[DFT (r2SCAN)] GaTlTe2 (I4/mcm): unit cell volume (16 atoms) = 507.8 Å³
[MACE-MPA-0 (machine-learned potential)] Al2Ga3NAs4 (R3m): unit cell volume (hexagonal axes) = 638.9 Å³, number of formula units Z = 3
[DFT (r2SCAN)] PdPt2Cu (R-3m): unit cell volume (hexagonal axes, 12 atoms) = 172.4 Å³, volume per atom = 14.37 Å³
[DFT-PBEsol] MnWNbTa (Imm2): unit cell volume = 122.4 Å³, number of atoms in the cell = 8
[DFT-PBEsol] Zn2PSb2As (Cc): unit cell volume = 598.8 Å³, number of formula units Z = 4, volume per atom = 24.95 Å³
[DFT-PBE] LaMn2Ge2 (I4/mmm): unit cell volume (10 atoms) = 183.1 Å³, volume per atom = 18.31 Å³
[DFT (r2SCAN)] Al2Ca3O6 (I4/mmm): unit cell volume = 252.3 Å³, number of formula units Z = 2
[DFT-PBE] BSb (F-43m): unit cell volume (Z = 4) = 147.2 Å³
[DFT (r2SCAN)] Au3CoTh2 (P-6m2): unit cell volume = 133.1 Å³, number of atoms in the cell = 6
[LAK] B2 RhAl (Pm-3m): unit cell volume (2 atoms) = 27.19 Å³, volume per atom = 13.59 Å³
[DFT (r2SCAN)] Hf2NiN2 (I4/mmm): unit cell volume = 116.8 Å³, number of atoms in the cell = 10
[MACE-MPA-0 (machine-learned potential)] ZrSe (P4/nmm): unit cell volume (4 atoms) = 86.44 Å³